ZrAuCu2Ni2 (Imm2); DFT-r2SCAN; Ni–neighbour distance averaged over the 6 closest atoms 2.425 Å